Computed values

According to r²SCAN, Rh3Ga2Al (P4/mmm, no. 123) has a Fermi-level DOS projected onto Rh 4d orbitals (per eV per Rh atom) of 0.36, a Fermi-level DOS projected onto Ga 4s orbitals (per eV per Ga atom) of 0.041, a Fermi-level DOS projected onto Ga 4p orbitals (per eV per Ga atom) of 0.15 and a Fermi-level DOS projected onto Al 3p orbitals (per eV per Al atom) of 0.13.
According to r²SCAN, Sr2AgRhO5 (Cmcm, no. 63) has a Fermi-level DOS projected onto Ag 4d orbitals (per eV per Ag atom) of 0.39, a Fermi-level DOS projected onto Sr 4d orbitals (per eV per Sr atom) of 0.035, a Fermi-level DOS projected onto Rh 4d orbitals (per eV per Rh atom) of 0.94 and a Fermi-level DOS projected onto O 2p orbitals (per eV per O atom) of 0.28.